Calculated properties

r2SCAN+rVV10 run on amorphous Si69Al20Zr11 oxynitride with 31% N (remark: a learned potential made the glass) finished: density = 3.07 g/cm^3
r2SCAN+rVV10 run on glassy Zr0.55Ta0.21Al0.17Lu0.07O1.985 (remark: a learned potential made the glass) finished: density = 6.09 g/cm^3
r2SCAN run on half-Heusler SnCoTa finished: density = 11.48 g/cm^3, energy relative to competing phases = -110 meV/atom, E_coh = 5.56 eV per atom
r2SCAN run on Li2CuAl (F-43m) finished: density = 3.19 g/cm^3, E_coh = 2.83 eV per atom, electronic DOS g(EF) = 0.311 per eV per atom